formula, functional, "E_inv (HSE06, negative for inverted bands) [eV]", bandgap calculated using HSE06 with SOC [eV], HSE06 topological band gap [eV]
CsCl-type calcium oxide, HSE06 with spin-orbit coupling, 4.81, 4.48, 0.00